compound; symmetry; case; method; remark; result
rhombohedral Lu6WO12; R-3; -; r²SCAN; -; "heat capacity at 50 K and constant volume 76 J/(mol K); heat capacity at 100 K and constant volume 171 J/(mol K); heat capacity at 200 K and constant volume 304 J/(mol K); heat capacity at 298 K and constant volume 372 J/(mol K); heat capacity at 600 K and constant volume 443 J/(mol K); heat capacity at 1000 K and constant volume 462 J/(mol K)"
tetragonal Co8Al3C; P422; -; PBEsol+DMFT; -; electronic specific heat coefficient 125.9 mJ/(mol K²)
tetragonal CaMgBi2; I4/mmm; -; r2SCAN+rVV10; -; "hull distance 37 meV atom⁻¹; E_coh per atom 2.92 eV/atom; total density of states (TDOS) at E_F 0.23 per eV per atom; band-structure Sommerfeld coefficient γ_band 2.20 mJ/(mol K²); crystal density 6.81 g/cm^3; spin-orbit-corrected formation energy per atom -0.622 eV/atom"
tetragonal SrNiAlGe2; I4mm; -; PBEsol+DMFT; -; electronic specific heat coefficient 3.835 mJ/(mol K²)
monoclinic Ta2CoP; P21/m; -; r²SCAN; -; "hull distance 21 meV atom⁻¹; E_coh per atom 6.68 eV/atom; total density of states (TDOS) at E_F 0.47 per eV per atom; band-structure Sommerfeld coefficient γ_band 4.40 mJ/(mol K²); crystal density 13.18 g/cm^3; spin-orbit-corrected formation energy per atom -0.673 eV/atom"
cubic W4CoGaS8; F-43m; -; PBEsol+DMFT; -; electronic specific heat coefficient 37.69 mJ/(mol K²)
NbCrN; P4/nmm; (110) surface, 4.2 Å film; PBEsol+DMFT; -; electronic specific heat coefficient 5.688 mJ/(mol K²)
W65Al19Ni16 glass; -; -; r²SCAN; "a learned potential made the glass; some cells are partly ordered"; "total density of states (TDOS) at E_F 0.62 per eV per atom; bare linear-in-T coefficient of the electronic specific heat 1.8 ×10⁻⁴ k_B/K per atom"
Sr2GaBiAs; P21/m; -; r2SCAN+rVV10; -; "hull distance 97 meV atom⁻¹; E_coh per atom 3.41 eV/atom; total density of states (TDOS) at E_F 0.40 per eV per atom; band-structure Sommerfeld coefficient γ_band 4.70 mJ/(mol K²); crystal density 5.51 g/cm^3; spin-orbit-corrected formation energy per atom -0.898 eV/atom"
tetragonal MnCu3; I4/mmm; -; r²SCAN; -; "hull distance 25 meV atom⁻¹; E_coh per atom 3.75 eV/atom; total density of states (TDOS) at E_F 0.26 per eV per atom; band-structure Sommerfeld coefficient γ_band 2.44 mJ/(mol K²); crystal density 8.25 g/cm^3"
tetragonal NbMoRh6; P4/mmm; -; r²SCAN; -; "hull distance 30 meV atom⁻¹; E_coh per atom 5.98 eV/atom; total density of states (TDOS) at E_F 0.59 per eV per atom; band-structure Sommerfeld coefficient γ_band 11.12 mJ/(mol K²); crystal density 11.75 g/cm^3"
Ge18Te82 glass; -; -; r2SCAN+rVV10; a learned potential made the glass; "phonon contribution to the entropy at room temperature 5.97 k_B per atom; zero-point energy 18.5 meV atom⁻¹"